r²SCAN+U gives Mo<sub>2</sub>La<sub>3</sub>O<sub>10</sub> in P1 (remark: the magnetic order is undecided) a max. atomic moment of 0.48 μ_B, a J<sub>s</sub> of 0.05 T and a min(E<sub>non</sub>-FM) − E<sub>FM</sub> of 0.0 meV per magnetic atom.

HSE06 predicts that a pair made of interstitial H and interstitial H in sphalerite (ZnS) (remark: shallow levels aren't counted) has a highest stable charge state q<sub>max</sub> of 2 e and a lowest stable charge state q<sub>min</sub> of 0 e.

r²SCAN+rVV10 predicts that antimony-121 Mössbauer spectra of BaSbI in Cmcm has an isomer shift at Sb nuclei (InSb standard) of -1.33 mm/s, a signed quadrupole coupling constant (QCC) of Sb of 23.62 mm/s and a principal EFG component V<sub>zz</sub> at the Sb site of -53.9 ×10²¹ V/m².

r²SCAN predicts that Pd<sub>2</sub>RuLa<sub>6</sub> in P2<sub>1</sub>/c has a ΔE<sub>f</sub> of -0.47 eV atom⁻¹.

r²SCAN gives the (311) surface of CaBi2Ta2O9 in Cmc21 an E<sub>surf</sub> of 1.03 J m-2.

r²SCAN gives YMgPt4 in F-43m a Drude plasma frequency of 4.74 eV, a √⟨v_F²⟩ of 6.55 ×10⁵ m/s and a ρλ of 14.7 ×10⁻¹⁶ Ω m².

r²SCAN+rVV10 predicts that AuInTe2 in Pccm has a closest Au–Te contact distance of 2.58 Å and a closest In–Te contact distance of 2.84 Å.

PBEsol gives Cd<sub>2</sub>Pt<sub>3</sub> in P-3m1 a ΔE<sub>f</sub> of -0.15 eV atom⁻¹.